Computed values

When RbPuAu2Sb2 (P-3m1) is calculated with r²SCAN+rVV10, the energy above hull is 0.0 meV/atom, the cohesive energy is 3.62 eV/atom, the states at Fermi level is 0.08 per eV per atom, the unenhanced Sommerfeld coefficient is 1.14 mJ/(mol K²), the density is 9.16 g/cm³ and the formation energy with spin-orbit coupling is -0.646 eV/atom.